formula; space group; theory; average distance between Se and its 6 nearest neighbours [Å]
ordered Zr2Se0.75S0.25; Imm2; DFT-r2SCAN; 2.759